Simulation summary

| formula | symmetry | method | Te–neighbour distance averaged over the 3 closest atoms [Å] | Se–neighbour distance averaged over the 3 closest atoms [Å] |
|---|---|---|---|---|
| HfZrTaTeSe₅ | Cm, #8 | r2SCAN+D3(BJ) | 2.843 | 2.652 |